Simulation summary

Q: What does DFT-r2SCAN give for a crystalline CdNb/a-ZrO2 gate stack, interfacial oxygen 4.5 nm⁻² (remark: a learned potential made the glass)?
A: The work function of the metal surface exposed by separating the interface is 4.587 eV and the work per unit area to separate the interface without relaxation is 3.189 J m⁻².